Computed values

| Compound | Space group | Theory | Result |
|---|---|---|---|
| monoclinic Co2NiPtSi4 | Pm | DFT-PBEsol | volume of the conventional unit cell (8 atoms) 99.14 Å³ |
| tetragonal Ge4Ti5 | P41212 | DFT-r2SCAN | volume of the conventional unit cell 575.6 Å³; number of formula units Z 4; volume per atom 15.99 Å³ |
| orthorhombic In4Pd | Ccce | DFT-PBE | volume of the conventional unit cell 492.4 Å³; number of formula units Z 4 |
| tetragonal Rb2SnTe4Zn | I-4 | DFT-HSE06 | volume of the conventional unit cell (16 atoms) 646.9 Å³; volume per atom 40.43 Å³ |